Calculated properties

| crystal | symmetry | theory | result |
|---|---|---|---|
| cubic LaAlO3 | Pm-3m | DFT (PBEsol) | unit cell volume (Z = 1) 53.63 Å³; volume per atom 10.73 Å³ |
| monoclinic Cu2TeSe3 | Cc, monoclinic | PET-OMat-S (machine-learned potential) | conventional cell volume 568.8 Å³; number of formula units Z 4; volume per atom 23.70 Å³ |
| rhombohedral Ge3Si7 | R3m, rhombohedral | DFT (PBEsol) | cell volume (hexagonal axes, 30 atoms) 622.7 Å³; volume per atom 20.76 Å³ |
| IrAgCu2 | P4/mmm | r2SCAN meta-GGA | volume of the conventional unit cell (Z = 1) 54.61 Å³ |
| tetragonal LaRh2SiP | I4mm, tetragonal | DFT (PBEsol) | unit-cell volume (10 atoms) 167.0 Å³ |
| orthorhombic Hf4Ta2TlPbB8 | Pmm2, orthorhombic | r2SCAN meta-GGA | unit cell volume (16 atoms) 214.1 Å³ |
| hexagonal Mo2GeN | P63/mmc, hexagonal | HSE06 hybrid DFT | unit cell volume (8 atoms) 99.99 Å³; volume per atom 12.50 Å³ |
| orthorhombic GeTiO4 | Pmmm, orthorhombic | AM05 | volume of the unit cell (Z = 2) 120.9 Å³ |
| tetragonal RaIF | P4/nmm, tetragonal | r2SCAN meta-GGA | cell volume V (Z = 2) 188.3 Å³; volume per atom 31.39 Å³ |
| chalcopyrite silver aluminum ditelluride | - | SCAN | unit cell volume (Z = 4) 483.8 Å³ |
| cubic InAu3 | Fm-3m, cubic | DFT (PBEsol) | unit cell volume 288.0 Å³; number of atoms in the cell 16; volume per atom 18.00 Å³ |
| rhombohedral LiNi2Be8B | R3m, rhombohedral | r2SCAN meta-GGA | conventional cell volume (hexagonal axes) 290.2 Å³; number of atoms in the cell 36 |